Computed values

| Crystal | Space group | Functional | Result |
|---|---|---|---|
| trigonal GaCaIO6 | P-31c | r²SCAN | field gradient Vzz (Ca) -1.43 ×10²¹ V/m²; field gradient's asymmetry (Ca) 0.00; quadrupole coupling size (Ca) 1.41 MHz; highest NQR line (Ca) 0.302 MHz; field gradient Vzz (Ga) 2.25 ×10²¹ V/m²; field gradient's asymmetry (Ga) 0.00 |
| Na4Cr3NpS8 | R-3m | r²SCAN | field gradient Vzz (Cr) -1.16 ×10²¹ V/m²; field gradient's asymmetry (Cr) 0.63; quadrupole coupling size (Cr) 4.22 MHz; highest NQR line (Cr) 2.25 MHz |
| hexagonal Ga2FeLa6 | P-62m | r²SCAN | field gradient Vzz (Fe) -5.82 ×10²¹ V/m²; field gradient's asymmetry (Fe) 0.14; field gradient Vzz (Ga) 0.56 ×10²¹ V/m²; field gradient's asymmetry (Ga) 0.09; quadrupole coupling size (Ga) 2.33 MHz; highest NQR line (Ga) 1.17 MHz |
| C5H3NO3S | Pna21 | r²SCAN+rVV10 | field gradient Vzz (N) -1.68 ×10²¹ V/m²; field gradient's asymmetry (N) 0.39; quadrupole coupling size (N) 0.829 MHz; highest NQR line (N) 0.703 MHz; field gradient Vzz (S) 16.2 ×10²¹ V/m²; field gradient's asymmetry (S) 0.51 |
| monoclinic RhPb2LiO6 | P2_1/c | r²SCAN | field gradient Vzz (Li) 0.186 ×10²¹ V/m²; field gradient's asymmetry (Li) 0.17; quadrupole coupling size (Li) 0.179 MHz; highest NQR line (Li) 0.090 MHz; field gradient Vzz (Pb) 16.2 ×10²¹ V/m²; field gradient's asymmetry (Pb) 0.89 |
| monoclinic BiAgBa2O6 | C2/m | r²SCAN | field gradient Vzz (Bi) -45.5 ×10²¹ V/m²; field gradient's asymmetry (Bi) 0.07; quadrupole coupling size (Bi) 464 MHz; highest NQR line (Bi) 77.4 MHz |
| orthorhombic Cs3SbSe4 | Pnma | r²SCAN+rVV10 | field gradient Vzz (Sb) 2.57 ×10²¹ V/m²; field gradient's asymmetry (Sb) 0.98; quadrupole coupling size (Sb) 33.7 MHz; highest NQR line (Sb) 8.95 MHz |
| monoclinic C9H15F6N3O3PRe | P2_1 | r²SCAN+rVV10 | field gradient Vzz (Re) -5.04 ×10²¹ V/m²; field gradient's asymmetry (Re) 0.68; quadrupole coupling size (Re) 236 MHz; highest NQR line (Re) 65.9 MHz; field gradient Vzz (P) 0.49 ×10²¹ V/m²; field gradient's asymmetry (P) 0.35 |
| monoclinic V2Zn2Cu3CsO10Cl | C2 | r²SCAN+U | field gradient Vzz (Cl) -4.57 ×10²¹ V/m²; field gradient's asymmetry (Cl) 0.14; quadrupole coupling size (Cl) 9.04 MHz; highest NQR line (Cl) 4.53 MHz |
| rhombohedral CsTlSe2O8 | R-3 | r²SCAN | field gradient Vzz (Cs) 7.29 ×10²¹ V/m²; field gradient's asymmetry (Cs) 0.00; quadrupole coupling size (Cs) 0.605 MHz; highest NQR line (Cs) 0.130 MHz; field gradient Vzz (Tl) -3.95 ×10²¹ V/m²; field gradient's asymmetry (Tl) 0.00 |
| rhombohedral Pt6Sc2B | R-3m | r²SCAN | field gradient Vzz (Sc) 0.60 ×10²¹ V/m²; field gradient's asymmetry (Sc) 0.00; quadrupole coupling size (Sc) 3.18 MHz; highest NQR line (Sc) 0.682 MHz; field gradient Vzz (B) -0.27 ×10²¹ V/m²; field gradient's asymmetry (B) 0.00 |
| orthorhombic SnAl2Pt2RhY3 | Amm2 | r²SCAN | field gradient Vzz (Rh) 5.00 ×10²¹ V/m²; field gradient's asymmetry (Rh) 0.95; field gradient Vzz (Al) 1.13 ×10²¹ V/m²; field gradient's asymmetry (Al) 0.77; quadrupole coupling size (Al) 4.01 MHz; highest NQR line (Al) 1.10 MHz |